TlCrReO8 (No. 147) / r²SCAN+rVV10 / net magnetic moment per formula unit 0.00 μB
TlGa11Sb12 (No. 156) / r²SCAN+rVV10 / net magnetic moment per formula unit 0.00 μB
yttrium scandate (YScO3) (No. 12) / DFT-r2SCAN / net magnetic moment per formula unit 0.00 μB
Sm3Rh2Ge3 (No. 63) / DFT-r2SCAN (remark: 4f moments left out) / net magnetic moment per formula unit 0.00 μB
LuThPd2 (No. 38) / DFT-PBE / net magnetic moment per formula unit 0.00 μB
cubic K2Sn2O3 / DFT-r2SCAN / net magnetic moment per formula unit 0.00 μB
MoFe2AlN (P4/mmm) / DFT-HSE06 (remark: doubtful; another spin order may be lower) / net magnetic moment per formula unit 4.17 μB
Ag3SbSe2S2 (No. 31) / r²SCAN+rVV10 / net magnetic moment per formula unit 0.00 μB
Ta2FeCoPt4 (No. 65) / DFT-PBEsol (remark: another spin order may be lower) / net magnetic moment per formula unit 3.34 μB
AgRhAsO6 (No. 163) / DFT-r2SCAN / net magnetic moment per formula unit 1.00 μB
Co2Ni2Cu (No. 166) / DFT-r2SCAN (remark: another spin order may be lower) / net magnetic moment per formula unit 5.05 μB
EuOs4B4 (No. 86) / DFT-r2SCAN / net magnetic moment per formula unit 5.78 μB
B2 NiMn (Pm-3m) / rMS-RPBEl / net magnetic moment per formula unit 4.77 μB
Mg2(PO4)Cl (No. 33) / r²SCAN+rVV10 / net magnetic moment per formula unit 0.00 μB
SrCdSeS (No. 160) / HSE06+D3 / net magnetic moment per formula unit 0.00 μB
FeCr2Se4 (No. 12) / DFT-HSE06 (remark: doubtful: the run may have ended in a false, metastable or unconverged electronic or spin state; other calculations of this phase find no net moment) / net magnetic moment per formula unit 6.00 μB